First-principles data

When CdZnO2 (space group Pmn2_1) is calculated with r2SCAN meta-GGA, the gap slope with pressure is -1.6 meV/GPa, the calculated gap slope with log volume is 0.19 eV, the calculated least direct gap slope with log volume is 0.19 eV and the hydrostatic bulk modulus is 122 GPa. We ran r2SCAN meta-GGA on KAmO3 (space group Pm-3m) and found that its mean electron effective mass is 2.90 electron masses. When YSbAt6 (space group C2) is calculated with r2SCAN+rVV10, the energy above hull is 6 meV/atom, the density is 6.81 g/cm³ and the formation energy with spin-orbit coupling is -0.658 eV/atom. When N on C's site in Y4C7 (space group P21/c) (site 4e at 0.21 0.12 0.95, in the growth that favours it most) is calculated with r2SCAN with HSE06 band edges, the formation energy with Fermi level in mid gap is -0.49 eV. When RbCdRhBr6 (space group P312) is calculated with r2SCAN+rVV10, the field gradient Vzz (Rh) is 0.99 ×10²¹ V/m², the field gradient's asymmetry (Rh) is 0.00, the field gradient Vzz (Br) is 35.2 ×10²¹ V/m², the field gradient's asymmetry (Br) is 0.72, the quadrupole coupling size (Br) is 263 MHz and the highest NQR line (Br) is 142 MHz. When β-ReCl4 (space group P2/c) is calculated with r2SCAN+rVV10, the distance to the next valence band of its spin is 0.00 eV. When Sc2AgGa (space group Fm-3m) is calculated with DFT (PBEsol), the lowest optical phonon at the zone centre (negative if imaginary) is 85.69 cm⁻¹. We ran DFT (PBEsol) on Sn3Pb (space group Pm-3m) and found that its bulk modulus is 54 GPa. When RbAgYCl6 (space group C2) is calculated with r2SCAN+rVV10, the field gradient Vzz (Rb) is -1.67 ×10²¹ V/m², the field gradient's asymmetry (Rb) is 0.15, the quadrupole coupling size (Rb) is 5.38 MHz, the highest NQR line (Rb) is 2.70 MHz, the field gradient Vzz (Ag) is -9.49 ×10²¹ V/m² and the field gradient's asymmetry (Ag) is 0.03. We ran r2SCAN+rVV10 on RbBaTaO4 (space group P2_1/m) and found that its nearest neighbours (Ta–O) is 1.84 Å, its nearest neighbours (Ba–O) is 2.62 Å and its nearest neighbours (Rb–O) is 2.76 Å. We ran r2SCAN meta-GGA on RhPt2Al3 (space group P4/mmm) and found that its mean Bader basin volume (Rh) is 21.9 Å³, its mean Bader basin volume (Pt) is 23.5 Å³ and its mean Bader basin volume (Al) is 5.1 Å³. We ran r2SCAN+rVV10 with the gap of HSE06, with independent particles on Bi3SbS6 (space group Pc) and found that its film's extinction coefficient k at 248 nm is 1.98 and its film's refractive index n at 248 nm is 2.23. We ran r2SCAN-L on a neutral vacancy on the scandium sublattice (next to 8 Mg and 4 Sc) in Mg3Sc4Hf (space group P4/mmm) (vs. pure elements, 32 atoms/cell) (remark: doubtful: it includes the strain energy of another functional's geometry) and found that its formation energy is 1.6 eV. We ran r2SCAN meta-GGA on Li4YPu3S8 (space group R-3m) and found that its net magnetic moment is 0.9 μB per atom. When C3H6N8O (space group P2_1/c) is calculated with r2SCANh, the calculated smallest direct gap is 4.202 eV. We ran r2SCAN+rVV10 on CaInAlF6 (space group P312) and found that its volume is 16 Å³ per atom.